B2 TiRu (Pm-3m) / DFT (r2SCAN) / volume of the unit cell 28.84 Å³ / number of atoms in the cell 2
Cr1 Fe1 O7 P1 (P1) / r²SCANh / cell volume V (10 atoms) 123.8 Å³ / volume per atom 12.38 Å³
Pb2ZrTiO6 (PZT 50/50) (Fm-3m) / MACE-MPA-0+D3(BJ) (machine-learned potential) / volume of the conventional unit cell 536.3 Å³ / number of atoms in the cell 40
orthorhombic calcium hafnate (Pnma) / r²SCANh / conventional cell volume (Z = 4) 252.8 Å³
TiSiC2 (P3m1) / PET-MAD-S 1.6 (machine-learned potential) / cell volume V 92.98 Å³ / number of formula units Z 2
Mn2 O8 Sn3 (C2/m) / MACE-MPA-0 (machine-learned potential) / unit cell volume 350.7 Å³ / number of atoms in the cell 26
Fe5 Gd1 Si3 (P4/mmm) / DFT (r2SCAN) / conventional cell volume 124.2 Å³ / number of formula units Z 1
Ge3Pb11 (R3m) / DFT (r2SCAN) / volume of the unit cell (hexagonal axes, Z = 3) 1578 Å³
AlGaAs2 (P4/mmm) / DFT (r2SCAN) / unit cell volume 74.41 Å³ / number of formula units Z 1
orthorhombic BaSi2 (Pnma) / DFT-PBEsol / volume of the conventional unit cell (24 atoms) 664.5 Å³
Al2 Co1 Hf2 Ir2 Ni1 (P-4m2) / DFT (r2SCAN) / unit cell volume (Z = 1) 118.8 Å³ / volume per atom 14.85 Å³
Sr8Fe3N8 (C2/m) / DFT (r2SCAN) / unit cell volume 714.4 Å³ / number of formula units Z 2
Ca1 Sr5 Zn6 (Cmmm) / DFT (r2SCAN) / cell volume V 681.8 Å³ / number of formula units Z 2
SrAu4Cd2 (I4/mmm) / DFT (r2SCAN) / unit cell volume 295.0 Å³ / number of formula units Z 2
B2 Mg1 O5 Zn1 (P-1) / hybrid DFT (HSE06) / volume of the unit cell 174.1 Å³ / number of atoms in the cell 18
MnVSiO5 (Cc) / r²SCAN+U / volume of the unit cell (Z = 4) 343.0 Å³ / volume per atom 10.72 Å³